{"formula": "cubic dimagnesium germanide(111)", "xc": "DFT (r2SCAN)", "remark": "on (111), N next to Mg, H to Ge", "r2SCAN activation energy for NH3 dissociation from the gas phase [eV]": 0.48, "NH3 dissociation barrier relative to the adsorbed molecule at the r2SCAN level [eV]": 1.41, "transition-state energy ETS for dissociative adsorption of NH3 (r²SCAN) [eV]": 0.48, "r2SCAN dissociative adsorption energy of NH3 (adjacent fragments) [eV]": 0.47}
{"formula": "Y2CO(100)", "sg": "I4_1/amd", "xc": "DFT (r2SCAN)", "remark": "on (100), with the saddle 0.34 eV below the gas", "r2SCAN activation energy for NH3 dissociation from the gas phase [eV]": 0.00}